Simulation summary

Calculations on PtAlNi (P3m1) with SevenNet-0 (machine-learned potential) yield a volume of 14.0 Å^3/atom.
Calculations on ordered Si<sub>0.75</sub>Ge<sub>0.25</sub>O<sub>2</sub> (P-4) with DFT (r2SCAN) yield a volume of 15.0 Å^3/atom.